Calculated properties

La₂NiAg₂ (C2/m, #12) by DFT (r2SCAN) => unit cell volume 495.2 Å³, number of atoms in the cell 20, volume per atom 24.76 Å³